First-principles data

formula & space group & functional & result \\
\hline
SrAlGe3 & I4mm & r²SCAN & nearest neighbours (Al–Ge) 2.57 Å; nearest neighbours (Sr–Ge) 3.38 Å \\
Y4SiSe3 & Pm-3m & r²SCAN & nearest neighbours (Y–Se) 2.89 Å; nearest neighbours (Y–Si) 2.89 Å \\
HfNi2Si3 & I4/mmm & r²SCAN & nearest neighbours (Ni–Si) 2.21 Å; nearest neighbours (Hf–Si) 2.86 Å \\
Hf3TiIr12 & P4/mmm & r²SCAN & nearest neighbours (Ir–Ir) 2.71 Å; nearest neighbours (Ti–Ir) 2.71 Å; nearest neighbours (Hf–Ir) 2.77 Å \\